First-principles data

According to revTPSS, body-centered cubic Au has a cell volume (2 atoms) of 34.18 Å³ and a volume per atom of 17.09 Å³.
According to rev-vdW-DF2, GeTe2 (Fdd2) has a cell volume V (72 atoms) of 2663 Å³.
According to DFT (r2SCAN), SrAl2HfO6 (R32) has a conventional cell volume (hexagonal axes) of 304.7 Å³ and a number of formula units Z of 3.
At the DFT-PBEsol level, HfZr2Ti2O10 (R3m) shows a volume of the unit cell (hexagonal axes, 45 atoms) of 454.9 Å³.